Calculated properties

At the r²SCAN+U ΔSCF, scaled to measurement level, tetragonal Gd$_{2}$YMg$_{2}$Si$_{3}$O$_{11}$N (space group #82) (site: Gd2) shows a first 4f-to-5d absorption energy E$_{abs}$ of Ce(III) of 1.79 eV.